TiMo7 in R-3m by r²SCAN → worst-axis ρ0λ 10.4 ×10⁻¹⁶ Ω m²
MgPtGe2 in Cmcm by r²SCAN → worst-axis ρ0λ 19.8 ×10⁻¹⁶ Ω m²
NiPd5Cu2 in Pbam by r²SCAN → worst-axis ρ0λ 14.6 ×10⁻¹⁶ Ω m², current spin polarization 40 %
MnScIrO6 in P-31c by r2SCAN+U → worst-axis ρ0λ 46.4 ×10⁻¹⁶ Ω m², current spin polarization 100 %
SrCuGe in Imm2 by r²SCAN → worst-axis ρ0λ 50.5 ×10⁻¹⁶ Ω m²
Ca2Au9Sn in R-3m by r²SCAN → worst-axis ρ0λ 24.2 ×10⁻¹⁶ Ω m²
Mn2TiSi in P4/mmm by r²SCAN → worst-axis ρ0λ 14.3 ×10⁻¹⁶ Ω m², current spin polarization 11 %
Sc5Si2Te2 in Cmce by r²SCAN → worst-axis ρ0λ 41.2 ×10⁻¹⁶ Ω m², current spin polarization 12 %
BiSc6Se3S2 in C2/m by r²SCAN → worst-axis ρ0λ 48.5 ×10⁻¹⁶ Ω m²
Ca7Sb3N2 in I4/mmm by r2SCAN+rVV10 → worst-axis ρ0λ 91.9 ×10⁻¹⁶ Ω m²
W2Mn3Fe in P6_3/mmc by r²SCAN → worst-axis ρ0λ 30.7 ×10⁻¹⁶ Ω m²
CaPdZn3 in Cmcm by r²SCAN → worst-axis ρ0λ 21.6 ×10⁻¹⁶ Ω m²